Calculations on Hf3 N4 Sc1 (R3̄m, no. 166) with r2SCAN meta-GGA yield a logarithmic average phonon frequency ω_log in r2SCAN of 24.9 meV, a clean-limit London penetration depth (r2SCAN) of 38 nm, an intrinsic coherence length ξ0 from r²SCAN of 82 nm, a relative spread of the superconducting gap Δk across the Fermi surface in r2SCAN of 43 % and an electron–phonon coupling constant times mean square phonon energy in r2SCAN of 1094 meV².